Compound & Symmetry & Case & Theory & Mean initial-state E$_{B}$(Ir 4f7/2) [eV] & Span of 4f7/2 core-level energies over all iridium sites without final-state effects [eV] \\
\hline
ThIrSn & P$\bar{6}$2m, hexagonal & element: Ir & r²SCAN, initial state alone & 59.92 & 0.38 \\